Calculations on BaPdNp2S4 (Cmcm) with r²SCAN shifted to the HSE06 gap yield a computed absorption onset relative to the band gap of 0.28 eV, a photon energy hν at the 10 per micron onset of direct absorption of 2.06 eV, a coefficient of direct absorption for 589 nm light of 13 per μm and an ideal solar cell efficiency for a 0.5 μm thick absorber with direct absorption only of 18.7 %.

With PET-OMAD-S+D3(BJ) (machine-learned potential), we obtain for a 2D form of Bi5SbS3Te6 (Cm) (1 monolayer) an energy of cleavage of 0.64 J m⁻².

With r2SCAN, we obtain for Rh6Sn5B2 (P-62m) a reflectance at 450 nm of 45 %, a reflectance at 550 nm of 47 %, a reflectance at 633 nm of 50 % and a reflectance at 650 nm of 49 %.

Calculations on a (101)-oriented Y2Al surface (Pnma) (top layer Al, then Y and 2 Y) with r2SCAN yield a direction-averaged surface stress (tensile positive) of 0.7 N/m.

Calculations on Ti4TaPd3 (Pmmm) with r2SCAN yield an elastic stiffness constant C11 of 198 GPa, an elastic stiffness constant C12 of 161 GPa, an elastic stiffness constant C13 of 108 GPa, an elastic stiffness constant C22 of 207 GPa, an elastic stiffness constant C23 of 135 GPa and an elastic stiffness constant C33 of 229 GPa.

With HSE06, we obtain for ScAg5As (P4/mmm) a computed band gap of 0.00 eV.

With r²SCAN, from the Fermi surface, we obtain for MgTa3N4 (P6_3/mmc) a mean plasma frequency of 3.14 eV.

Calculations on Ca2Rh3GaSi4 (P-4m2) with r2SCAN yield an unscreened Drude plasma energy of 4.69 eV, a minimum unscreened plasma energy over polarizations of 2.89 eV, an energy of the lowest plasmon mode of 17.05 eV, a localised surface plasmon Q factor (−ε_1/ε_2) for 633 nm light of 0.83, a total solar absorptance of an opaque surface of 35 % and a T_lum (film thickness 10 nm) of 42 %.

With r2SCAN, we obtain for CaCu2Ga (P63/mmc) an electric field gradient V_zz at Ca of -2.82 ×10²¹ V/m², an asymmetry parameter of the electric field gradient at Ca of 0.00, an absolute value of the nuclear quadrupole coupling constant of calcium of 2.78 MHz, a highest-frequency Ca NQR line of 0.596 MHz, an electric field gradient V_zz at Cu of 5.73 ×10²¹ V/m² and an asymmetry parameter of the electric field gradient at Cu of 0.00.

Calculations on Cs2Ag2Cd2Te3Se (C2) with r²SCAN+D3(BJ)-ATM (remark: without LO-TO splitting) yield a highest phonon wavenumber at q = 0 (without LO–TO splitting) of 159 1/cm.

With r2SCAN, we obtain for SrCa4Ga2 (P2_1/m) a d_NN(Ca–Ga) of 3.06 Å and a d_NN(Sr–Ga) of 3.34 Å.

With r²SCAN+U, we obtain for K4NaCe3O8 (R-3m) a Ce 5d contribution to N(E_F) in states per eV per Ce atom of 0.009, a Ce 4f contribution to N(E_F) in states per eV per Ce atom of 3.58 and an O 2p contribution to N(E_F) in states per eV per O atom of 0.006.

With r²SCAN+U, we obtain for YNiO3 (yttrium nickelate) (P6_3cm) a formation energy of -2.38 eV atom⁻¹.

With r2SCAN, we obtain for Ba2MgSn (Fm-3m) a density of states at the Fermi energy including spin-orbit interaction of 0.18 per eV per atom.

With PBEsol, we obtain for PbBi2HfO6 (R3) a lowest zone-center optical phonon frequency (negative if imaginary) of 74.36 1/cm, an average electronic part of the relative permittivity of 6.642, a n_∞ (orientational average) of 2.577 and a birefringence (n_e − n_o) of -0.110.

Calculations on Cs2TiSe3 (Cmcm) (lattice parameters set to Cs2ZrSe3 values) with HSE06 yield a lowest zone-center optical phonon frequency (negative if imaginary) of 19.36 1/cm.

Calculations on AcOAt (P4/nmm) with r²SCAN+rVV10 shifted to the HSE06 gap yield an index of refraction at 589 nm for light polarized perpendicular to the c-axis of 2.30 and a refractive index n_c at 589 nm of 2.22.

Calculations on Ag2FeF5 (Immm) with r²SCAN+U yield a √⟨u_a²⟩ of F at 298 K of 0.137 Å, a u_rms(F) along b at 298 K of 0.142 Å and a root-mean-square displacement of fluorine along the c axis at 298 K of 0.155 Å.

With r²SCAN+rVV10 with HSE06 band edges, we obtain for the SrS(100)/BaZrO3(100) interface a valence-band offset (film minus the substrate) of 1.85 eV and a conduction-band offset (film minus the substrate) of 0.588 eV.

Calculations on Pd5Cu4In (P4/mmm) with r2SCAN yield a K_0 of 165 GPa.

With r²SCANh, we obtain for Sr7CaBi12O38 (R3) an average volume per atom of 15.6 Å³ per atom.

Calculations on a (001)-oriented Cs2LaF5 surface (Pnma) with r2SCAN yield a specific surface energy of 0.21 J m⁻².

Calculations on Sc2SiSe (C2/m) with HSEsol yield a mean density of states in a window of roughly ±0.4 eV centred on E_F of 0.178 states/eV per atom.

Calculations on electrons in KV3O8 (P21/m) with r²SCAN+SOC yield a 300 K Seebeck coefficient when doped to 1e+18 carriers per cubic centimeter of -655 uV/K, a 300 K Seebeck coefficient when doped to 1e+19 carriers per cubic centimeter of -457 uV/K, a 300 K Seebeck coefficient when doped to 1e+20 carriers per cubic centimeter of -259 uV/K and a 300 K Seebeck coefficient when doped to 1e+21 carriers per cubic centimeter of -75 uV/K.